| compound | space group | method | result |
|---|---|---|---|
| CaCu₃₂Hg₁₅O₆₄ | I4̄ | r2SCAN+U | unit cell volume (224 atoms) 2480 Å³ |
| TaTiRu2 | P4/mmm | PBE | unit cell volume 61.05 Å³; number of atoms in the cell 4 |
| B₂MgS₆Sr₂ | C2/m | r2SCAN | unit cell volume 465.3 Å³; number of atoms in the cell 22 |
| C₅Zr₈ | R3̄m | r2SCAN | unit cell volume (hexagonal axes, 39 atoms) 627.5 Å³ |
| Ir₃Pt₄RhZn₄Zr₄ | P4̄3m | r2SCAN | unit cell volume (16 atoms) 257.7 Å³; volume per atom 16.11 Å³ |
| Heusler Au₂InY | Fm3̄m | r2SCAN | unit cell volume (Z = 4) 336.2 Å³ |
| Nb₂Te₆Zr | P3̄1m | r2SCAN+D4 | unit cell volume (9 atoms) 257.8 Å³; volume per atom 28.64 Å³ |
| ordered Hf₁.₅Ti₀.₅BiAs | P3m1 | r2SCAN | unit cell volume 174.4 Å³; number of atoms in the cell 8 |
| chalcopyrite CdGeP₂ | - | PBEsol | unit cell volume 353.9 Å³; number of atoms in the cell 16 |
| Cu2Pt3Ag4 | Imm2 | MACE-MPA-0 (machine-learned potential) | unit cell volume 285.6 Å³; number of formula units Z 2 |
| Pt₈V | I4/mmm | r2SCAN | unit cell volume (18 atoms) 269.6 Å³ |
| InO₃Sc | Pna2₁ | r2SCAN+D3(BJ)-ATM | unit cell volume 234.8 Å³; number of atoms in the cell 20 |
| Ru3Ni | P4/mmm | r2SCAN | unit cell volume 51.39 Å³; number of formula units Z 1; volume per atom 12.85 Å³ |
| O₈Si₃Sn | C2 | rigid-ion Morse (force field) | unit cell volume 354.5 Å³; number of formula units Z 2 |
| CNTh | C2/c | r2SCAN | unit cell volume 408.2 Å³; number of formula units Z 8 |
| BiCu₅Pd₆ | Cmmm | r2SCAN | unit cell volume 343.2 Å³; number of atoms in the cell 24 |